Calculated properties

At the r2SCAN+rVV10 level, SnPdTe3 [No. 12] shows a bulk-to-shear modulus ratio of 2.01, a longitudinal wave velocity of 2.59 km/s, a transverse acoustic velocity of 1.42 km/s, an average sound velocity of 1.58 km/s, a θ_Debye of 147 K and a κ_min of 0.30 W/m·K.
According to DFT (r2SCAN), Zn9Sc2Ca [No. 166] (remark: metallic, and in good metals electrons carry most of the heat) has a bulk-to-shear modulus ratio of 1.59, a longitudinal wave velocity of 5.05 km/s, a transverse acoustic velocity of 2.95 km/s, an average sound velocity of 3.27 km/s, a θ_Debye of 381 K and a κ_min of 0.93 W/m·K.